First-principles data

compound	symmetry	system	functional	remark	result
beta-silicon triboride	-	electrons	r2SCAN + SOC	-	Seebeck coefficient at 300 K (doping 1e+18 per cm³) -514 μV/K; Seebeck coefficient at 300 K (doping 1e+19 per cm³) -319 μV/K; Seebeck coefficient at 300 K (doping 1e+20 per cm³) -146 μV/K; Seebeck coefficient at 300 K (doping 1e+21 per cm³) -35 μV/K
SbTe	P-3m1	holes	r2SCAN + SOC	The undoped crystal's own electrons and holes change the coefficient by 10 μV/K or more up to 10¹⁹ per cm³ at 300 K, up to 10²⁰ at 600 K and up to 10²⁰ at 900 K, and the second set's often at heavier doping and lower temperature too. Those values hang on the overlap, and on giving electrons and holes the same relaxation time. r2SCAN can close a real gap. HSE06 gives these bands no gap	Seebeck coefficient at 300 K (doping 1e+18 per cm³) 72 μV/K; Seebeck coefficient at 300 K (doping 1e+19 per cm³) 76 μV/K; Seebeck coefficient at 300 K (doping 1e+20 per cm³) 58 μV/K
Mg2 N8 Si5	#9	holes	r2SCAN + SOC	-	Seebeck coefficient at 300 K (doping 1e+18 per cm³) 689 μV/K; Seebeck coefficient at 300 K (doping 1e+19 per cm³) 491 μV/K; Seebeck coefficient at 300 K (doping 1e+20 per cm³) 294 μV/K; Seebeck coefficient at 300 K (doping 1e+21 per cm³) 112 μV/K
Cu3NbSe3S	R3m	electrons	r2SCAN + SOC	-	Seebeck coefficient at 300 K (doping 1e+18 per cm³) -612 μV/K; Seebeck coefficient at 300 K (doping 1e+19 per cm³) -415 μV/K; Seebeck coefficient at 300 K (doping 1e+20 per cm³) -223 μV/K; Seebeck coefficient at 300 K (doping 1e+21 per cm³) -74 μV/K
AgNO3	R3m	electrons	r2SCAN + SOC	-	Seebeck coefficient at 300 K (doping 1e+18 per cm³) -514 μV/K; Seebeck coefficient at 300 K (doping 1e+19 per cm³) -318 μV/K; Seebeck coefficient at 300 K (doping 1e+20 per cm³) -141 μV/K; Seebeck coefficient at 300 K (doping 1e+21 per cm³) -41 μV/K
beta-potassium sulfate	-	electrons	HSE06 + SOC	-	Seebeck coefficient at 300 K (doping 1e+18 per cm³) -407 μV/K; Seebeck coefficient at 300 K (doping 1e+19 per cm³) -216 μV/K; Seebeck coefficient at 300 K (doping 1e+20 per cm³) -69 μV/K
C4H6ClCuN10	P2/c	holes	r2SCAN + SOC	The undoped crystal's own electrons and holes change the coefficient by 10 μV/K or more up to 10¹⁸ per cm³ at 300 K, up to 10²⁰ at 600 K and up to 10²⁰ at 900 K, and the second set's often at heavier doping and lower temperature too. Those values hang on the gap, and on giving electrons and holes the same relaxation time. r2SCAN usually makes a gap too narrow. HSE06 gives these bands a gap of 1.34 eV; The holes are so heavy that they may hop rather than move in bands, which the calculation assumes	Seebeck coefficient at 300 K (doping 1e+18 per cm³) 720 μV/K; Seebeck coefficient at 300 K (doping 1e+19 per cm³) 538 μV/K; Seebeck coefficient at 300 K (doping 1e+20 per cm³) 338 μV/K; Seebeck coefficient at 300 K (doping 1e+21 per cm³) 128 μV/K
Li-Mg-Pb compound Li2MgPb	#225	holes	r2SCAN + SOC	The undoped crystal's own electrons and holes change the coefficient by 10 μV/K or more up to 10²¹ per cm³ at 300 K, up to 10²¹ at 600 K and up to 10²¹ at 900 K, and the second set's often at heavier doping and lower temperature too. Those values hang on the overlap, and on giving electrons and holes the same relaxation time. r2SCAN can close a real gap. HSE06 gives these bands no gap	Seebeck coefficient at 300 K (doping 1e+18 per cm³) 2 μV/K; Seebeck coefficient at 300 K (doping 1e+19 per cm³) 2 μV/K; Seebeck coefficient at 300 K (doping 1e+20 per cm³) 2 μV/K; Seebeck coefficient at 300 K (doping 1e+21 per cm³) 2 μV/K
Sr2BiAlS5	Cmc21	electrons	HSE06 + SOC	-	Seebeck coefficient at 300 K (doping 1e+18 per cm³) -556 μV/K; Seebeck coefficient at 300 K (doping 1e+19 per cm³) -359 μV/K; Seebeck coefficient at 300 K (doping 1e+20 per cm³) -173 μV/K; Seebeck coefficient at 300 K (doping 1e+21 per cm³) -34 μV/K
Al2 Si1 Te1	#122	electrons	r2SCAN + SOC	-	Seebeck coefficient at 300 K (doping 1e+18 per cm³) -486 μV/K; Seebeck coefficient at 300 K (doping 1e+19 per cm³) -292 μV/K; Seebeck coefficient at 300 K (doping 1e+20 per cm³) -122 μV/K; Seebeck coefficient at 300 K (doping 1e+21 per cm³) -34 μV/K
ErB2C2	P4/mbm	holes	HSE06	-	Seebeck coefficient at 300 K (doping 1e+18 per cm³) -5 μV/K; Seebeck coefficient at 300 K (doping 1e+19 per cm³) -5 μV/K; Seebeck coefficient at 300 K (doping 1e+20 per cm³) -5 μV/K; Seebeck coefficient at 300 K (doping 1e+21 per cm³) -6 μV/K
O1 Te1 Zr1	#129	electrons	r2SCAN + SOC	The undoped crystal's own electrons and holes change the coefficient by 10 μV/K or more up to 10¹⁸ per cm³ at 600 K and up to 10²⁰ at 900 K, and the second set's often at heavier doping and lower temperature too. Those values, of which some even have their sign reversed, hang on the gap, and on giving electrons and holes the same relaxation time. r2SCAN usually makes a gap too narrow. HSE06 gives these bands a gap of 1.04 eV	Seebeck coefficient at 300 K (doping 1e+18 per cm³) -640 μV/K; Seebeck coefficient at 300 K (doping 1e+19 per cm³) -443 μV/K; Seebeck coefficient at 300 K (doping 1e+20 per cm³) -250 μV/K; Seebeck coefficient at 300 K (doping 1e+21 per cm³) -95 μV/K
zuktamrurite (iron diphosphide)	-	holes	HSE06 + SOC	-	Seebeck coefficient at 300 K (doping 1e+18 per cm³) 555 μV/K; Seebeck coefficient at 300 K (doping 1e+19 per cm³) 359 μV/K; Seebeck coefficient at 300 K (doping 1e+20 per cm³) 181 μV/K; Seebeck coefficient at 300 K (doping 1e+21 per cm³) 90 μV/K
lutetium tantalum oxide (Lu2Ta2O7)	#227	holes	HSE06 + SOC	-	Seebeck coefficient at 300 K (doping 1e+18 per cm³) 41 μV/K; Seebeck coefficient at 300 K (doping 1e+19 per cm³) 47 μV/K; Seebeck coefficient at 300 K (doping 1e+20 per cm³) 69 μV/K; Seebeck coefficient at 300 K (doping 1e+21 per cm³) 15 μV/K
antiperovskite Mg3AsN	Pm-3m	holes	HSE06 + SOC	-	Seebeck coefficient at 300 K (doping 1e+18 per cm³) 455 μV/K; Seebeck coefficient at 300 K (doping 1e+19 per cm³) 261 μV/K; Seebeck coefficient at 300 K (doping 1e+20 per cm³) 102 μV/K; Seebeck coefficient at 300 K (doping 1e+21 per cm³) 41 μV/K
sodium zirconium phosphate	#167	electrons	HSE06 + SOC	The electrons are so heavy that they may hop rather than move in bands, which the calculation assumes	Seebeck coefficient at 300 K (doping 1e+18 per cm³) -718 μV/K; Seebeck coefficient at 300 K (doping 1e+19 per cm³) -520 μV/K; Seebeck coefficient at 300 K (doping 1e+20 per cm³) -321 μV/K; Seebeck coefficient at 300 K (doping 1e+21 per cm³) -114 μV/K
Ge1 S1 Se1	#25	holes	HSE06 + SOC	-	Seebeck coefficient at 300 K (doping 1e+18 per cm³) 588 μV/K; Seebeck coefficient at 300 K (doping 1e+19 per cm³) 390 μV/K; Seebeck coefficient at 300 K (doping 1e+20 per cm³) 194 μV/K; Seebeck coefficient at 300 K (doping 1e+21 per cm³) 40 μV/K
NdAgPb	P63mc	electrons	HSE06	-	Seebeck coefficient at 300 K (doping 1e+18 per cm³) -17 μV/K; Seebeck coefficient at 300 K (doping 1e+19 per cm³) -17 μV/K; Seebeck coefficient at 300 K (doping 1e+20 per cm³) -17 μV/K; Seebeck coefficient at 300 K (doping 1e+21 per cm³) -17 μV/K
calcium ruthenium arsenide (CaRu2As2)	#139	holes	HSE06 + SOC	-	Seebeck coefficient at 300 K (doping 1e+18 per cm³) -1 μV/K; Seebeck coefficient at 300 K (doping 1e+19 per cm³) -1 μV/K; Seebeck coefficient at 300 K (doping 1e+20 per cm³) -1 μV/K; Seebeck coefficient at 300 K (doping 1e+21 per cm³) -1 μV/K
gallium tin oxide (Ga4SnO8)	#12	holes	HSE06 + SOC	-	Seebeck coefficient at 300 K (doping 1e+18 per cm³) 721 μV/K; Seebeck coefficient at 300 K (doping 1e+19 per cm³) 523 μV/K; Seebeck coefficient at 300 K (doping 1e+20 per cm³) 325 μV/K; Seebeck coefficient at 300 K (doping 1e+21 per cm³) 131 μV/K
strontium pyroniobate	#63	electrons	r2SCAN + SOC	-	Seebeck coefficient at 300 K (doping 1e+18 per cm³) -477 μV/K; Seebeck coefficient at 300 K (doping 1e+19 per cm³) -283 μV/K; Seebeck coefficient at 300 K (doping 1e+20 per cm³) -114 μV/K; Seebeck coefficient at 300 K (doping 1e+21 per cm³) -41 μV/K
B1 Be1 Li1 O3	#2	holes	r2SCAN + SOC	The holes are so heavy that they may hop rather than move in bands, which the calculation assumes	Seebeck coefficient at 300 K (doping 1e+18 per cm³) 787 μV/K; Seebeck coefficient at 300 K (doping 1e+19 per cm³) 588 μV/K; Seebeck coefficient at 300 K (doping 1e+20 per cm³) 390 μV/K; Seebeck coefficient at 300 K (doping 1e+21 per cm³) 196 μV/K
mercury zinc sulfide (Hg2ZnS3)	#36	holes	HSE06 + SOC	-	Seebeck coefficient at 300 K (doping 1e+18 per cm³) 528 μV/K; Seebeck coefficient at 300 K (doping 1e+19 per cm³) 333 μV/K; Seebeck coefficient at 300 K (doping 1e+20 per cm³) 157 μV/K; Seebeck coefficient at 300 K (doping 1e+21 per cm³) 55 μV/K
AlF3	Cmcm	electrons	HSE06 + SOC	-	Seebeck coefficient at 300 K (doping 1e+18 per cm³) -424 μV/K; Seebeck coefficient at 300 K (doping 1e+19 per cm³) -231 μV/K; Seebeck coefficient at 300 K (doping 1e+20 per cm³) -78 μV/K